Calculated properties

## Ag3Sr2 in Immm
r2SCAN results
luminous transmittance of a 10 nm thick film: 48 %
hyperbolic bandwidth: 0.00 eV
avg. Im ε_inter for λ from 800 to 2500 nm: 34

## N6NbTi5 in C2/m
r2SCAN results
luminous transmittance of a 10 nm thick film: 63 %
hyperbolic bandwidth: 0.00 eV
avg. Im ε_inter for λ from 800 to 2500 nm: 22

## NaBa2Ag2 in P4/mbm
r2SCAN results
luminous transmittance of a 10 nm thick film: 54 %
hyperbolic bandwidth: 0.00 eV
avg. Im ε_inter for λ from 800 to 2500 nm: 27

## CaY2ScS4 in P2/m
r2SCAN results
luminous transmittance of a 10 nm thick film: 85 %
hyperbolic bandwidth: 0.00 eV
avg. Im ε_inter for λ from 800 to 2500 nm: 9.1

## AlBaMgPd in R3m
r2SCAN results
luminous transmittance of a 10 nm thick film: 61 %
hyperbolic bandwidth: 0.00 eV
avg. Im ε_inter for λ from 800 to 2500 nm: 24

## NOY2 in C2/c
r2SCAN results
luminous transmittance of a 10 nm thick film: 89 %
hyperbolic bandwidth: 0.00 eV
avg. Im ε_inter for λ from 800 to 2500 nm: 6.0

## SrCaCu4Al2 in P-6m2
r2SCAN results
luminous transmittance of a 10 nm thick film: 48 %
hyperbolic bandwidth: 0.15 eV
avg. Im ε_inter for λ from 800 to 2500 nm: 13

## BaCu2Ga in Pmmn
r2SCAN results
luminous transmittance of a 10 nm thick film: 37 %
hyperbolic bandwidth: 0.19 eV
avg. Im ε_inter for λ from 800 to 2500 nm: 26